DFT results

[crystal optics for second-harmonic generation (r2SCAN's bands, shifted to HSE06's gap)] Li(NH3)I (No. 36): short-wavelength phase-matching limit of the SHG output = 423 nm, double refraction for 532 nm light = 0.050